First-principles data

| compound | symmetry | method | result |
|---|---|---|---|
| PbTl₅Si₃ | I4/mmm | DFT (r2SCAN) | volume of the conventional unit cell 944.6 Å³; number of formula units Z 4 |
| Al₂PtCo₂IrMn₂ | Imma | SevenNet-l3i5 (machine-learned potential) | unit cell volume (32 atoms) 426.4 Å³ |